Q: What does r²SCAN+rVV10 give for MoNSeO7 [P21]?
A: The net magnetic moment is 0.00 μB per formula unit.

Task: estimate the DFT-r2SCAN result for RbLaIr4Si4 [P4/mmm].
Answer: magnetic moment 0.00 μB/formula unit

Task: estimate the PW91 result for LaMn2Li3 [P6/mmm].
Answer: total spin moment 0.00 μB per formula unit

Q: What does DFT-r2SCAN give for antiperovskite Mn3PtN [Pm-3m]?
A: The net magnetic moment is 0.00 μB/formula unit.

Task: estimate the optPBE-vdW result for Cu₅Co₂ [R3̄m] (remark: another spin order may be lower).
Answer: net magnetic moment per formula unit 3.18 μB

Task: estimate the DFT-r2SCAN result for Fe₅Pd [P6̄m2] (remark: another spin order may be lower).
Answer: magnetic moment 13.87 μB/formula unit

Task: estimate the DFT-r2SCAN result for Tc₂WHf [Fm3̄m].
Answer: magnetic moment per formula unit 0.00 μB

Task: estimate the DFT-r2SCAN result for AlPt₂Ca₂ [Fdd2].
Answer: total magnetic moment 0.00 μB/formula unit

Q: What does DFT-r2SCAN give for Pt₂Y₅ [C2/c]?
A: The total spin moment is 0.00 μB/formula unit.

Task: estimate the r²SCAN+rVV10 result for Sn₂Mg₃Ca₆BaSi₆O₂₄ [P3̄].
Answer: total spin moment 0.00 μB/formula unit

Q: What does HSE06+D3 give for NbK₄S₂F₃ [R3m]?
A: The total magnetic moment is 0.00 μB per formula unit.

Task: estimate the HSE06+D3 result for Cu2ZnGeSe2S2 [Pmn21].
Answer: total magnetic moment per formula unit 0.00 μB

Task: estimate the DFT-HSE06 result for ScLaTe₃ [Pnma].
Answer: magnetic moment per formula unit 0.00 μB

Task: estimate the DFT-PBE result for Cr₂Na₂SiO₆ [Cm].
Answer: net magnetic moment 0.00 μB per formula unit

Task: estimate the r²SCAN+rVV10 result for Ga₄SiSb₂Te [I4̄2m].
Answer: net magnetic moment per formula unit 0.00 μB

Q: What does DFT-r2SCAN give for Zn₁₅Nd₂Ge₂ [R3̄m] (remark: 4f moments left out)?
A: The magnetic moment is 0.00 μB/formula unit.